First-principles data

At the MACE-MPA-0+D3(BJ) (machine-learned potential) level, S3 Se1 W2 in Pm shows a unit cell volume of 220.0 Å³ and a number of formula units Z of 2. At the MS1 level, Ba1 In3 Zn1 in I4mm shows a unit cell volume of 273.0 Å³, a number of formula units Z of 2 and a volume per atom of 27.30 Å³.